Calculated properties

| formula | symmetry | method | isochoric specific heat at 298 K [J/(g K)] |
|---|---|---|---|
| KNaPrNbO5 | P4/nmm | r²SCAN | 0.483 |
| NaErS2 | R-3m | r²SCAN | 0.365 |
| chalcopyrite silver indium telluride | - | r²SCAN+rVV10 | 0.203 |
| MnTe5Zn4 | I-4, tetragonal | r²SCAN+rVV10 | 0.252 |
| BiCa3P | Pnma, orthorhombic | r²SCAN+rVV10 | 0.326 |
| CrPSe3S | C2/m | r²SCAN+rVV10 | 0.381 |
| NiZrTeO6 | P-31c | r²SCAN+U | 0.446 |
| As2Ba2CoO8 | P-1, triclinic | r²SCAN+U | 0.409 |
| Ga2InN3 | Cmc2_1, orthorhombic | r²SCAN | 0.368 |
| Ni2SiO4 | Pnma | r²SCAN+U | 0.581 |
| BiCaFSe2 | P4/nmm, tetragonal | r²SCAN+rVV10 | 0.278 |
| Al2MgTe4 | I-42m, tetragonal | r²SCAN+rVV10 | 0.276 |
| LiS2Sc | R-3m, rhombohedral | r²SCAN | 0.774 |
| K3P11 | Pbcn | r²SCAN+rVV10 | 0.661 |
| CuSbSe3Sr | P2_1/m, monoclinic | r²SCAN+rVV10 | 0.285 |
| Ga2SSe2 | Imm2, orthorhombic | r²SCAN+rVV10 | 0.349 |
| magnesium germanium nitride (MgGeN2) | Cm, monoclinic | r²SCAN | 0.545 |
| LuO6V2 | P-1, triclinic | r²SCAN+U | 0.443 |
| As2Ba2Ca2O | I4/mmm, tetragonal | r²SCAN+rVV10 | 0.315 |
| Ag2AlInSe4 | I-4, tetragonal | r²SCAN+rVV10 | 0.280 |
| F3PdTl | Pm-3m, cubic | r²SCAN | 0.312 |
| Ag2S3SeSiSr | P1, triclinic | r²SCAN | 0.359 |
| K3MnCrO8 | R3m | r²SCAN | 0.700 |
| Ba7Br2Cl12 | P-6, hexagonal | r²SCAN+rVV10 | 0.327 |